Computed values

Within SevenNet-l3i5 (machine-learned potential), BaSr₃S₄ (P4/mmm) is found to have a unit cell volume of 235.7 Å³ and a number of formula units Z of 1.